r2SCAN+D3(BJ) gives Ag2GaBS4 [I-4] a volume of the conventional unit cell (Z = 2) of 295.6 Å³.
EAM (force field) predicts that Fe2CoPd3Ni2 [No. 38] has a conventional cell volume of 205.1 Å³ and a number of atoms in the cell of 16.
LDA predicts that Zn3CdSe4 [No. 215] has a cell volume of 183.0 Å³ and a number of atoms in the cell of 8.
optPBE-vdW predicts that PbCd5Se6 [R3] has a unit cell volume (hexagonal axes) of 1143 Å³ and a number of formula units Z of 3.
vdW-DF-cx predicts that Cr5Si3 [I4/mcm] has a volume of the unit cell (Z = 4) of 368.6 Å³.
GGA-PBEsol predicts that orthorhombic antimony selenide has a cell volume V of 531.6 Å³, a number of formula units Z of 4 and a volume per atom of 26.58 Å³.
r²SCAN predicts that Hf3NbO [No. 221] has a volume of the unit cell (Z = 1) of 87.65 Å³ and a volume per atom of 17.53 Å³.
PBEsol+D3(BJ) predicts that K4ZnP2 [R-3m] has a volume of the unit cell (hexagonal axes) of 647.7 Å³ and a number of formula units Z of 3.
GGA-PBE gives HfTi4Nb2N7 [No. 160] a unit cell volume (hexagonal axes, Z = 3) of 431.1 Å³.
r2SCANh gives Ba3Ti3O6(BO3)2 [No. 189] a conventional cell volume of 253.8 Å³ and a number of atoms in the cell of 20.
GGA-PBE predicts that α-tin has a unit cell volume (8 atoms) of 294.7 Å³.
r2SCAN+rVV10 predicts that BeNiF6 [No. 61] has a cell volume (Z = 8) of 766.7 Å³.
HSE06 gives pyrochlore Lu2Zr2O7 [No. 227] a volume of the unit cell of 1124 Å³ and a number of atoms in the cell of 88.
GGA-PBEsol gives Cu2ZnSnSeS3 [Cm] a unit cell volume (16 atoms) of 322.7 Å³ and a volume per atom of 20.17 Å³.
r²SCAN gives Zn4SiGe3As8 [No. 5] a unit cell volume (32 atoms) of 717.6 Å³.
GGA-PBEsol gives Ge3Sn2SeTe4 [No. 107] a unit-cell volume of 547.9 Å³, a number of formula units Z of 2 and a volume per atom of 27.39 Å³.
LAK predicts that AlH3 [R-3c] has a cell volume (hexagonal axes) of 209.8 Å³ and a number of atoms in the cell of 24.
r²SCAN gives Co2Zn3 [No. 213] a unit cell volume (20 atoms) of 248.4 Å³ and a volume per atom of 12.42 Å³.
r²SCAN predicts that PdCuAuIn [No. 47] has a unit-cell volume of 64.27 Å³ and a number of formula units Z of 1.
r²SCAN predicts that La2ZnNiSb2 [No. 187] has a unit cell volume (Z = 1) of 149.9 Å³.
r²SCAN predicts that RuRh2Pd2 [No. 164] has a cell volume (5 atoms) of 70.80 Å³.
revTPSS predicts that K2Te [Fm-3m] has a unit cell volume (Z = 4) of 558.2 Å³.
r2SCAN+rVV10 predicts that LiAlSnS4 [No. 82] has a unit-cell volume of 319.2 Å³ and a number of atoms in the cell of 14.
r2SCAN+D3(BJ) predicts that LaTe2S [No. 63] has a conventional cell volume (16 atoms) of 457.7 Å³ and a volume per atom of 28.61 Å³.